{"formula": "Fe3GaO4F4", "sg": "Pm", "xc": "r2SCAN+U", "unit cell volume (Z = 1) [Å³]": 129.5}
{"formula": "ScTe2", "sg": "P-1", "xc": "PET-OMat-S (machine-learned potential)", "unit cell volume (Z = 2) [Å³]": 186.2}
{"formula": "RbGaF4", "sg": "I-4m2", "xc": "PET-MAD-S 1.6 (machine-learned potential)", "unit cell volume [Å³]": 208.6, "number of formula units Z": 2, "volume per atom [Å³]": 17.39}
{"formula": "Ca2ReAgH6", "sg": "Fm-3m", "xc": "r2SCAN meta-GGA", "unit cell volume (Z = 4) [Å³]": 422.4, "volume per atom [Å³]": 10.56}
{"formula": "AgCuAl", "sg": "Fmmm", "xc": "r2SCAN+rVV10", "unit cell volume (24 atoms) [Å³]": 364.2}
{"formula": "NaAl7ON7H", "sg": "C2/m", "xc": "r2SCAN meta-GGA", "unit cell volume (Z = 4) [Å³]": 710.6}
{"formula": "AgLaSn", "sg": "P63/mmc", "xc": "OFR2", "unit cell volume [Å³]": 157.7, "number of formula units Z": 2}
{"formula": "double perovskite Ba2CeBiO6", "sg": "C2/m", "xc": "r2SCAN+U", "unit cell volume (20 atoms) [Å³]": 338.2}
{"formula": "C1b MnNiSb", "xc": "GGA-PBEsol", "unit cell volume (Z = 4) [Å³]": 197.2, "volume per atom [Å³]": 16.43}
{"formula": "EuNi2Si2N", "sg": "I4/mmm", "xc": "r2SCAN meta-GGA", "unit cell volume [Å³]": 168.4, "number of formula units Z": 2, "volume per atom [Å³]": 14.03}
{"formula": "Ag6Si2O7", "sg": "P2/c", "xc": "r2SCAN meta-GGA", "unit cell volume [Å³]": 402.9, "number of formula units Z": 2}
{"formula": "TiCoNiCu", "sg": "F-43m", "xc": "r2SCAN meta-GGA", "unit cell volume [Å³]": 190.9, "number of atoms in the cell": 16}
{"formula": "NbRh2Al5", "sg": "Cm", "xc": "GGA-PBEsol", "unit cell volume (Z = 2) [Å³]": 238.0, "volume per atom [Å³]": 14.87}
{"formula": "TiMoCo2Si2", "sg": "Pmn21", "xc": "r2SCAN+rVV10", "unit cell volume [Å³]": 149.0, "number of atoms in the cell": 12}
{"formula": "Heusler MnCo2Si", "sg": "Fm-3m", "xc": "PET-OMat-S (machine-learned potential)", "unit cell volume [Å³]": 178.5, "number of atoms in the cell": 16}
{"formula": "AgSbS16F6", "sg": "C2/c", "xc": "r2SCAN+D3(BJ)", "unit cell volume (Z = 4) [Å³]": 2054}
{"formula": "Ba2PuO2(PO4)2", "sg": "C2/m", "xc": "r2SCAN meta-GGA", "unit cell volume (Z = 2) [Å³]": 467.1}
{"formula": "hexagonal close-packed Al", "xc": "DFT-LDA", "unit cell volume (2 atoms) [Å³]": 31.91}
{"formula": "HfW2O8", "sg": "C2/c", "xc": "r2SCAN+rVV10", "unit cell volume (Z = 4) [Å³]": 553.1}
{"formula": "Ag7Cu", "sg": "Fm-3m", "xc": "SevenNet-0 (machine-learned potential)", "unit cell volume (32 atoms) [Å³]": 556.3}
{"formula": "Ta4Nb3", "sg": "I4/mmm", "xc": "mBEEF", "unit cell volume (14 atoms) [Å³]": 243.6}
{"formula": "Fe2Ga3", "sg": "P-3m1", "xc": "GGA-PBEsol", "unit cell volume (Z = 1) [Å³]": 70.58}
{"formula": "Be5Sb2SiTe4", "sg": "P-4m2", "xc": "HSEsol", "unit cell volume [Å³]": 271.0, "number of formula units Z": 1}
{"formula": "Cs2SF2Br4", "sg": "I4/mmm", "xc": "PET-MAD-S 1.6 (machine-learned potential)", "unit cell volume (Z = 2) [Å³]": 575.6}